1. ordered Cs0.5K0.25Rb0.25AuSe in Imm2: MACE-MPA-0 (machine-learned potential) (remark: doubtful: it relaxed to a cell whose proportions differ from the given one's by over 8%) conventional cell volume (24 atoms) 909.7 Å³, volume per atom 37.91 Å³
2. TiMoC in R3m: r2SCAN+SOC cell volume V (hexagonal axes) 114.2 Å³, number of atoms in the cell 9, volume per atom 12.69 Å³
3. LaYAlGe in Amm2: DFT (r2SCAN) cell volume V 208.2 Å³, number of atoms in the cell 8
4. Ag3Au4Ga2 in C2/m: DFT (r2SCAN) cell volume V (18 atoms) 309.1 Å³